* orthorhombic Sc3AsS2 in Immm, orthorhombic: DFT (r2SCAN) unit cell volume 223.7 Å³, number of atoms in the cell 12
* hexagonal SrPt2Si (strontium platinum silicide) in P6_222, hexagonal: DFT (r2SCAN) unit cell volume 243.2 Å³, number of formula units Z 3, volume per atom 20.26 Å³
* Y4P2O3 in P-6m2: DFT (LDA) unit cell volume (Z = 1) 155.1 Å³, volume per atom 17.23 Å³
* thortveitite-type yttrium pyrosilicate: MACE-MPA-0+D3(BJ) (machine-learned potential) unit cell volume 290.7 Å³, number of formula units Z 2, volume per atom 13.21 Å³
* tetragonal BaCuAs (barium copper arsenide) in I4_1md, tetragonal: hybrid DFT (HSE06) unit cell volume (Z = 4) 301.7 Å³, volume per atom 25.14 Å³
* CuGa2RhS5 in R3m: r²SCAN+rVV10 unit cell volume (hexagonal axes) 1999 Å³, number of atoms in the cell 108
* trigonal intermetallic Ta4Nb5 in P-3m1, trigonal: DFT (PBEsol) unit cell volume (Z = 1) 158.1 Å³
* tetragonal ScPO4 (scandium orthophosphate) in I-4, tetragonal: MACE-MPA-0 (machine-learned potential) unit cell volume 252.8 Å³, number of atoms in the cell 12, volume per atom 21.06 Å³
* MoWIr6Ge8 in R3: DFT (PBEsol) unit cell volume (hexagonal axes) 720.5 Å³, number of formula units Z 3
* rhombohedral Al4BP5 in R3m, rhombohedral: DFT (r2SCAN) unit cell volume (hexagonal axes, 30 atoms) 565.7 Å³, volume per atom 18.86 Å³
* delafossite ScCuO2 in R-3m: PET-OMAD-S+D3(BJ) (machine-learned potential) unit cell volume (hexagonal axes, 12 atoms) 147.3 Å³
* tetragonal intermetallic Mn3Co2Ni in P4/mmm, tetragonal: SevenNet-l3i5 (machine-learned potential) unit cell volume 72.68 Å³, number of atoms in the cell 6
* Sn2TiS2Se4 in P-3m1: HSE06+D3(BJ) unit cell volume (9 atoms) 201.8 Å³, volume per atom 22.43 Å³
* cubic intermetallic TmTl6 in Fm-3m, cubic: DFT (r2SCAN) unit cell volume 826.8 Å³, number of atoms in the cell 28
* monoclinic intermetallic V4InGa in C2/m, monoclinic: PET-OMat-S (machine-learned potential) unit cell volume 181.9 Å³, number of formula units Z 2
* wurtzite mercuric telluride: DFT (r2SCAN) unit cell volume 142.5 Å³, number of formula units Z 2, volume per atom 35.63 Å³
* orthorhombic intermetallic IrCu2Zn in Cmcm, orthorhombic: DFT (r2SCAN) unit cell volume 201.8 Å³, number of formula units Z 4
* rhombohedral intermetallic Mn6Co7 in R-3m, rhombohedral: SevenNet-l3i5 (machine-learned potential) unit cell volume (hexagonal axes) 438.2 Å³, number of formula units Z 3
* M-YTaO4 in C2/c: SevenNet-l3i5 (machine-learned potential) unit cell volume (24 atoms) 303.4 Å³
* cubic Cu3Ge (copper germanide) in Pm-3m, cubic: DFT (PBEsol) unit cell volume 48.97 Å³, number of formula units Z 1
* Cs3KS2 in P-4m2: WC unit cell volume 241.5 Å³, number of formula units Z 1
* anatase-type zirconium dioxide: DFT (r2SCAN) unit cell volume 172.4 Å³, number of atoms in the cell 12
* ordered inverse spinel zinc orthotitanate: DFT (r2SCAN) unit cell volume (28 atoms) 302.1 Å³
* zinc blende cadmium selenide: DFT (PBEsol) unit cell volume (8 atoms) 225.9 Å³
* cubic K2SnBr6 in Fm-3m: RPBE unit cell volume 1322 Å³, number of atoms in the cell 36
* copper aluminate spinel: r²SCANh unit cell volume 523.6 Å³, number of formula units Z 8, volume per atom 9.350 Å³
* monoclinic LiFeSn2O6 (lithium iron tin oxide) in C2/c, monoclinic: rigid-ion Morse (force field) (remark: not the ground state) unit cell volume (Z = 4) 483.0 Å³, volume per atom 12.07 Å³
* cubic Ba2HfZrO6 (barium hafnium zirconium oxide) in Fm-3m, cubic: PET-OMat-S (machine-learned potential) unit cell volume (40 atoms) 600.3 Å³
* monoclinic BaPdO3 (barium palladium oxide) in C2/m, monoclinic: DFT (r2SCAN) unit cell volume (Z = 4) 298.8 Å³
* cubic intermetallic YNi3 in Pm-3m, cubic: DFT (r2SCAN) unit cell volume 56.09 Å³, number of formula units Z 1
* hexagonal Th3ZrSb5 (thorium zirconium antimonide) in P6_3/mcm, hexagonal: r²SCAN+rVV10 unit cell volume 489.1 Å³, number of atoms in the cell 18
* trigonal BeCaSbH in P3m1, trigonal: hybrid DFT (HSE06) unit cell volume (4 atoms) 69.10 Å³, volume per atom 17.27 Å³